compound; space group; method; remark; result
CaLaCr2O6; No. 31; r²SCAN+DMFT at 600 K with no U on the anions; as a metal, which may be false; "weight of the conductivity under 0.5 eV by DMFT, as a share of the bands' 18 %; daylight transmittance of a metal's 10 nm film by DMFT 75 %; solar absorptance of a metal's flat surface by DMFT 81 %; absorption coefficient at 633 nm by DMFT 6.9 per μm; reflectance at 633 nm by DMFT 18 %; gap of the paramagnet in DMFT's optics 0.0 eV"
TiTaN; P3m1; r²SCAN+DMFT at 600 K with no U on the anions; -; "weight of the conductivity under 0.5 eV by DMFT, as a share of the bands' 80 %; solar absorptance of a flat surface by DMFT 45 %; reflectance at 5000 nm by DMFT 84 %; paramagnet's gap in DMFT's optics 0.0 eV"